Simulation summary

NaTl-type ZnLi (space group Fd-3m) was studied in DFT-PBEsol, where its shear modulus equals 30 GPa and its Young's modulus of elasticity equals 75 GPa. the lithium thallium thorium telluride LiTlThTe3 (space group Cmcm) was studied in r2SCAN+rVV10, where its hull distance equals 15 meV/atom, its energy of cohesion equals 4.07 eV atom⁻¹, its volumetric mass density equals 6.90 g/cm^3 and its energy of formation including the spin-orbit interaction equals -1.071 eV atom⁻¹. Ti4O3N (space group Pm-3m) was studied in DFT-r2SCAN, where its interband ε_2 at 3 eV equals 2.3 and its interband ε_2 at 5 eV equals 1.0. Within r2SCAN+U, GaCuLaSrO5 (space group Cm) is found to have a magnitude of C_Q(La) of 55.2 MHz, a frequency of the uppermost La NQR line of 11.7 MHz, an electric field gradient (EFG) V_zz at copper nuclei of -10.7 ×10²¹ V/m², a η of the EFG at Cu of 0.12, a magnitude of C_Q(Cu) of 57.0 MHz and a frequency of the uppermost Cu NQR line of 28.6 MHz. the yttrium copper oxide YCu2O4 (space group C2/c) was studied in DFT-HSE06, where its highest magnetic moment on any atom equals 0.71 Bohr magnetons, its net magnetization equals 0.00 T and its energy of the lowest non-ferromagnetic order relative to the ferromagnetic state equals -2 meV per magnetic atom. IrHgIn3 intermetallic (space group Pm-3m) was studied in DFT-r2SCAN, where its average QTAIM charge of Ir equals -1.41 e, its average QTAIM charge of Hg equals -0.24 e and its average QTAIM charge of In equals 0.55 e. Within r2SCAN+rVV10, Y4Sb3Se (space group Cmmm) is found to have an interband ε_2 at 0.5 eV of 1.7, an interband ε_2 at 0.75 eV of 0.63, an interband ε_2 at 1 eV of 1.5, an interband ε_2 at 1.25 eV of 4.1, an interband ε_2 at 1.5 eV of 5.8 and an interband ε_2 at 2 eV of 8.3. Within DFT-r2SCAN, Ho2Cu2In intermetallic (space group P4/mbm) is found to have a temperature derivative of thermal pressure in the a direction at 300 K of 3.2 MPa/K, a ∂P_b/∂T at constant strain at 300 K of 3.2 MPa/K and a ∂P_c/∂T at constant strain at 300 K of 3.2 MPa/K.